According to PET-OMat-S (machine-learned potential), sarcopside-type Ni<sub>3</sub>P<sub>2</sub>O<sub>8</sub> (P2<sub>1</sub>/c) has a volume of the unit cell of 286.5 Å³ and a number of atoms in the cell of 26. According to DFT-r2SCAN, Mn4Bi2N (I41/amd) has a volume of the conventional unit cell (Z = 4) of 597.0 Å³ and a volume per atom of 21.32 Å³.